When SrNi4Sn6 (I-42m) is calculated with r²SCAN, the reflectance (450 nm) is 56 %, the reflectance (550 nm) is 55 %, the reflectance (633 nm) is 55 % and the reflectance (650 nm) is 55 %.
We ran HSE06 on YAgTeSe (P2₁) and found that its calculated band gap is 1.44 eV.
When Ba₃As₂S₈ (P3̄m1) is calculated with r2SCAN+rVV10 shifted to the HSE06 gap, the calculated onset above band gap is 0.50 eV, the onset of direct absorption at 10 per μm is 3.93 eV, the direct absorption at 589 nm is 0.00 per μm and the efficiency of an ideal solar cell 0.5 μm thick by direct absorption is 7.1 %.
We ran r²SCAN on Sc₆ZnP₂Se₃ (C2/m) and found that its volume is 19.9 Å³ per atom.
When CsRbPtF₆ (P3̄1c) is calculated with r²SCAN, the electrons per atom (filled shells, F 2p) is 5.6 and the band centre from the valence band top (filled shells, F 2p) is -3.20 eV.
When Sr₂PdAu (P2₁/m) is calculated with r²SCAN, the states at the Fermi level is 0.39 per eV per atom.
We ran r²SCAN on Mn₃Fe₂Si₃ (P6₃/mcm) and found that its largest atomic moment is 3.21 μB, its magnetisation is 1.54 T, its size of the spin polarisation at Fermi level is 21 % and its lead of parallel spins over the best other order is 18 meV per magnetic atom.
We ran r2SCAN's bands fitted to HSE06's (with spin-orbit coupling) on ordered HgAs₀.₇₅P₁.₂₅ (P1) and found that its band gap of the bands used, in HSE06 with spin-orbit coupling is 1.02 eV.
When a PdGa₅/6H-SiC(0001̄) stack is calculated with r2SCAN with HSE06 band edges (remark: this method failed its lab check), the electron barrier is 2.23 eV and the hole barrier is 0.68 eV.
When BaSr₇Mn₃Ti₅O₂₄ (Cm) is calculated with r2SCAN+U, the hole mass (along b) is 1.6 m_e, the hole mass (along a) is 1.6 m_e and the hole mass (along c) is 3.0 m_e.
We ran rev-vdW-DF2 on ordered Bi₂Te₂.₅Se₀.₅ (P2/m) and found that its formation energy is -0.25 eV per atom.
We ran HSE06 on RbV₂IO₈ (C2/m) and found that its calculated least direct gap is 2.96 eV, its calculated band gap with spin-orbit coupling is 2.45 eV and its calculated least direct gap with spin-orbit coupling is 2.86 eV.
When SrGaGe₃ (P2₁/m) is calculated with r²SCAN, the nearest neighbours (Ge–Ge) is 2.46 Å, the nearest neighbours (Ga–Ge) is 2.51 Å and the nearest neighbours (Sr–Ge) is 3.19 Å.
We ran r2SCAN+rVV10 with HSE06 band edges on Li on Zn's site in AgZnInTe3 (Cm) (in the growth that favours it most) and found that its formation energy with Fermi level at valence band top (charge 0) is 0.45 eV and its formation energy with Fermi level at valence band top (charge -1) is 0.48 eV.
When POCl₃ (Pnma) is calculated with r2SCAN+SOC, the valence spin splitting is 0.00 meV, the valence spin splitting coefficient α is 0.00 eV Å, the conduction spin splitting is 0.00 meV and the conduction spin splitting coefficient α is 0.00 eV Å.
We ran HSE06 on the B-H pair (B_{Ga}–Hᵢ) in GaAs (gallium(III) arsenide) (remark: shallow levels aren't counted) and found that its highest stable charge is 1 e and its lowest stable charge is -1 e.
We ran r2SCAN+rVV10 with HSE06 band edges on P63/mmc Lu(10-11) on Ia-3d Y3Al5O12(110) (remark: this method failed a lab check: a barrier's change between two metals on one substrate) and found that its electron barrier is 0.80 eV and its hole barrier is 5.45 eV.
We ran r²SCAN on ScTi₂SnN (P4/mmm) and found that its electrons per atom (filled shells, Sc 3d) is 2.0, its band centre from the Fermi level (filled shells, Sc 3d) is -2.51 eV, its electrons per atom (filled shells, Ti 3d) is 2.8, its band centre from the Fermi level (filled shells, Ti 3d) is -2.04 eV, its electrons per atom (filled shells, Sn 5s) is 1.4 and its band centre from the Fermi level (filled shells, Sn 5s) is -8.65 eV.
When PtH2Br4 (P-1) is calculated with HSE06, the calculated band gap is 2.76 eV.
We ran HISS on C₄H₁₂Br₄CuN₂ (C2/c) and found that its net magnetic moment is 0.04 μB per atom.
When Sc4RuIr2Sn (R-3m) is calculated with r²SCAN, the reflectance (450 nm) is 40 %, the reflectance (550 nm) is 42 %, the reflectance (633 nm) is 51 % and the reflectance (650 nm) is 52 %.
We ran r²SCAN on ZrNF (zirconium nitride fluoride) (P2₁/c) and found that its electrons per atom (filled shells, Zr 4d) is 1.9, its band centre from the valence band top (filled shells, Zr 4d) is -3.45 eV, its electrons per atom (filled shells, N 2p) is 4.1, its band centre from the valence band top (filled shells, N 2p) is -2.37 eV, its electrons per atom (filled shells, F 2p) is 5.6 and its band centre from the valence band top (filled shells, F 2p) is -5.85 eV.
When YIrGa₅ (P4/mmm) is calculated with r²SCAN, the mean interband ε2 from 800 to 2500 nm is 31.
We ran r2SCAN+rVV10 shifted to the HSE06 gap on CsY₂InS₄ (P6̄m2) and found that its calculated onset above band gap is 0.67 eV, its onset of direct absorption at 10 per μm is 3.24 eV, its direct absorption at 589 nm is 0.00 per μm and its efficiency of an ideal solar cell 0.5 μm thick by direct absorption is 4.3 %.
When Ni2Zn2Ga (C2/m) is calculated with r²SCAN, the quadrupole coupling size (Zn) is 4.40 MHz, the highest NQR line (Zn) is 1.25 MHz, the field gradient Vzz (Ga) is 8.22 ×10²¹ V/m², the field gradient's asymmetry (Ga) is 0.07, the quadrupole coupling size (Ga) is 34.0 MHz and the highest NQR line (Ga) is 17.0 MHz.
When NbNi₆Ga (P4/mmm) is calculated with r²SCAN, the interband ε2 (0.5 eV) is 9.3, the interband ε2 (0.75 eV) is 47, the interband ε2 (1 eV) is 74, the interband ε2 (1.25 eV) is 60, the interband ε2 (1.5 eV) is 52 and the interband ε2 (2 eV) is 32.
When C₁₂H₂₂CaO₁₄ (calcium D-gluconate) (C2) is calculated with r2SCAN+rVV10, the elastic constant (C44) is 7.2 GPa, the elastic constant (C55) is 7.2 GPa, the elastic constant (C66) is 21.4 GPa, the elastic constant (C15) is -4.4 GPa, the elastic constant (C25) is -1.2 GPa and the elastic constant (C35) is -4.7 GPa.
We ran r²SCAN on Mo on the Ti site (Mo_{Ti}) (site 1 of 2) in BaTiO₃ (barium titanium oxide) (C222₁) (substituted fraction x = 1/6) and found that its net spin moment of the cell is 2 μB.
When Mn on the Sr site (Mn_{Sr}) in SrAu₂S₂ (I4₁/amd) is calculated with r2SCAN+rVV10 with HSE06 band edges, the unpaired electrons (charge +1) is 4 and the unpaired electrons (charge 0) is 5.
When Mg₃TiO₂(BO₃)₂ (Pmc2₁) is calculated with r²SCAN, the energy above hull is 10 meV/atom, the cohesive energy is 6.19 eV/atom and the density is 3.33 g/cm³. As measured, Mg3TiO2(BO3)2 (warwickite, Pnma) has a density of 3.35 g/cm³.
When Cd₃Hg₃Se₂Te₄ (Cm) (+2.4% uniaxial deformation along [010], cell otherwise fixed) is calculated with r²SCAN, the energy relative to the unstrained cell is 3.654 meV/atom and the uniaxial stress, positive in tension is 1.447 GPa.
When Sc₅Zn₂Te (I4/mcm) is calculated with r²SCAN, the field gradient Vzz (Zn) is -4.44 ×10²¹ V/m², the field gradient's asymmetry (Zn) is 0.78, the quadrupole coupling size (Zn) is 13.1 MHz, the highest NQR line (Zn) is 3.59 MHz, the field gradient Vzz (Te) is -7.06 ×10²¹ V/m² and the field gradient's asymmetry (Te) is 0.00.